Calculated properties

Task: estimate the HSE06 result for a complex of an In monovacancy and N replacing O in IGZO in P2/m (ordered alloy phase).
Answer: metastable transition level above valence band (0/-1) 2.74 eV, metastable transition level below conduction band (0/-1) 0.25 eV, metastable transition level above valence band (-1/-2) 2.84 eV, metastable transition level below conduction band (-1/-2) 0.14 eV, metastable transition level above valence band (-2/-3) 2.00 eV and metastable transition level below conduction band (-2/-3) 0.98 eV

Q: What does HSE06 give for a complex of W replacing Hf and Ca replacing Hf in m-hafnium dioxide (remark: the host may rearrange around Ca_Hf–W_Hf(+2))?
A: The metastable transition level above valence band (+2/+1) is 0.97 eV and the metastable transition level below conduction band (+2/+1) is 4.72 eV.

Task: estimate the HSE06 result for a complex of C replacing O and C replacing O in α-quartz silicon dioxide (remark: the host may rearrange around C_O–C_O(+2)).
Answer: metastable transition level above valence band (+2/+1) 2.12 eV and metastable transition level below conduction band (+2/+1) 5.66 eV

Q: What does r2SCAN give for Al on Ge's site next to N on Ge's site in diamond-cubic Ge in Fd-3m?
A: The metastable transition level above valence band (0/-1) is 0.30 eV and the metastable transition level above valence band (-1/-2) is 0.34 eV.

Task: estimate the HSE06 result for a complex of interstitial H and an O monovacancy in hafnium orthosilicate in I4_1/amd (remark: the atom fills the vacancy).
Answer: metastable transition level above valence band (+2/+1) 0.22 eV, metastable transition level below conduction band (+2/+1) 7.02 eV, metastable transition level above valence band (+1/0) 5.98 eV and metastable transition level below conduction band (+1/0) 1.26 eV

Q: What does r2SCAN give for a complex of Mg replacing Ga and As replacing N in wurtzite gallium(III) nitride in P6_3mc (remark: As_N–Mg_Ga(+3) has rearranged away from the named sites; As_N–Mg_Ga can rearrange into a lower defect)?
A: The metastable transition level above valence band (+3/+2) is -0.34 eV.

Task: estimate the PBE0 result for Cl on O's site in α-Al2O3 in R-3c (remark: the host may rearrange around Cl_O(-1)).
Answer: metastable transition level above valence band (0/-1) 7.66 eV

Task: estimate the HSE06 result for a complex of Mg replacing Zr and C replacing O in monoclinic zirconium oxide (remark: the host may rearrange around C_O–Mg_Zr(+6); C_O–Mg_Zr(+6) may not be converged).
Answer: metastable transition level above valence band (+6/+5) 1.16 eV and metastable transition level below conduction band (+6/+5) 4.05 eV

Task: estimate the HSE06 result for a complex of a N monovacancy and a Si-on-N antisite defect in β-silicon nitride in P6_3/m.
Answer: metastable transition level above valence band (0/-1) 3.64 eV, metastable transition level below conduction band (0/-1) 2.13 eV, metastable transition level above valence band (-1/-2) 3.62 eV and metastable transition level below conduction band (-1/-2) 2.16 eV

Task: estimate the HSE06 result for a complex of La replacing Zr and F replacing O in zircon (ZrSiO4) (remark: F_O–La_Zr(-2) has rearranged away from the named sites; the host may rearrange around F_O–La_Zr(-2)).
Answer: metastable transition level above valence band (-1/-2) 5.34 eV and metastable transition level below conduction band (-1/-2) 1.11 eV

Task: estimate the r2SCAN result for As on Ge's site next to N on O's site in rutile GeO2 in P42/mnm (remark: As_Ge–N_O(+4) has rearranged away from the named sites; As_Ge–N_O(+4) may not be converged).
Answer: metastable transition level above valence band (+5/+4) -0.93 eV and metastable transition level above valence band (+4/+3) -0.41 eV